Simulation summary

At the vdW-DF level, Au5AgSb (#123) shows a unit cell volume (Z = 1) of 150.0 Å³ and a volume per atom of 21.42 Å³. At the r2SCAN+rVV10 level, LaOBr3 (#36) shows a conventional cell volume of 589.8 Å³ and a number of atoms in the cell of 20.